Calculated properties

Within rVV10, VWS2Te2 [P3m1] is found to have a unit cell volume of 133.6 Å³ and a number of atoms in the cell of 6.

barium molybdenum oxide (Ba3Mo2O8) [C2] was studied in r2SCAN+U, where its volume of the unit cell (26 atoms) equals 439.4 Å³.

NaAgSr2Cl6 [R3] was studied in r2SCAN+rVV10, where its cell volume V (hexagonal axes, Z = 3) equals 828.3 Å³ and its volume per atom equals 27.61 Å³.

wurtzite gallium mononitride [P63mc] was studied in LDA, where its cell volume (Z = 2) equals 44.36 Å³ and its volume per atom equals 11.09 Å³.

nickel [Fm-3m] was studied in PET-OMat-S (machine-learned potential), where its unit-cell volume (4 atoms) equals 43.06 Å³.

Within PBE, lead mercury sulfide (Pb2HgS3) [P-3m1] is found to have a volume of the unit cell of 301.0 Å³ and a number of formula units Z of 2.

Within PBEsol, ordered Cd0.75Zn0.25S0.75Te0.25 [P1] is found to have a volume of the conventional unit cell (8 atoms) of 203.8 Å³.

Within PBEsol, copper zinc tin sulphide [Ama2] is found to have a unit-cell volume of 625.4 Å³ and a number of formula units Z of 4.

Fe2SeI4 [C2] was studied in PBE, where its conventional cell volume (Z = 2) equals 621.3 Å³.

Within revPBE+D3, the Ru-Ga compound RuGa2 [Fddd] is found to have a unit cell volume of 330.7 Å³ and a number of formula units Z of 8.

NaCl-type stannous selenide was studied in PBE, where its unit cell volume equals 221.6 Å³, its number of atoms in the cell equals 8 and its volume per atom equals 27.70 Å³.

Al2NP [P3m1] was studied in PET-MAD-S 1.6 (machine-learned potential), where its conventional cell volume (Z = 2) equals 119.2 Å³ and its volume per atom equals 14.90 Å³.